Computed values

Calculations on Ti2ZrRuN4 in P-6m2 (at 6 GPa) with HSE12 yield a density of states within about 0.2 eV of the Fermi level of 0.461 states/eV per atom.

With r²SCAN+U, we obtain for NaBiMoReO8 in I-4 an electron density of states mass of 6.1 m_e, an effective density of conduction states at 300 K of 3.8e+20 per cm³, a distance to the next conduction band of its spin of 0.04 eV, a hole mass of 3.5 m_e, a hole density of states mass of 8.0 m_e and an effective density of valence states at 300 K of 5.7e+20 per cm³.

With GGA-PBEsol, we obtain for CsLiHgTe2 in I-4m2 a bulk modulus of 21 GPa.

With r²SCAN+rVV10, we obtain for LaCo2As3 in Amm2 a formation energy of -0.64 eV per atom.

Calculations on Y2Rh3PdGe4 in P-4m2 with r²SCAN yield an interband ε2 (0.5 eV) of 77, an interband ε2 (0.75 eV) of 59, an interband ε2 (1 eV) of 42, an interband ε2 (1.25 eV) of 27, an interband ε2 (1.5 eV) of 20 and an interband ε2 (2 eV) of 12.

With HISS, we obtain for La3FeSb in P4mm a lowest optical phonon at the zone centre (negative if imaginary) of 64.92 cm⁻¹.

Calculations on Ba2SrGa2Sn2 in Immm with r²SCAN yield a unscreened plasma energy of free electrons of 2.12 eV, a least unscreened plasma energy over polarisations of 0.91 eV, a lowest plasmon of 10.58 eV, an interband onset of 0.43 eV, a sunlight absorbed by an opaque piece of 56 % and a daylight through a 10 nm film of 25 %.

Calculations on C on O's site in Sn2O(SO4) in P-421c (site 8e at 0.17 0.19 0.65) with DD-RSH-CAM yield a transition level above valence band (-1/-2) of 2.99 eV and a transition level below conduction band (-1/-2) of 2.83 eV.

With r²SCAN+U, we obtain for Na3NiSiO4(CO3) in P21/m a mean spins with what they induce (Ni) of 1 μB.

With r²SCAN with HSE06's shift, we obtain for a-SiO2-Al2O3 (molar ratio 75:25) (remark: a learned potential made the glass) a computed Tauc gap of 6.400 eV and a refractive index at 633 nm of 1.509.

Calculations on Dy(OH)2Cl in P21/m (evaluated at temperature T = 300 K) with r²SCAN+rVV10 yield a frequency below which heat is carried (50%) of 54 cm-1 and a frequency below which heat is carried (90%) of 153 cm-1.

With HSE, we obtain for K2Ba4Sn7Sb2O24 in P-1 (temperature: 300) a lattice thermal conductivity along c at 300 K by the Boltzmann equation in HSE06 of 5.10 W/(m K).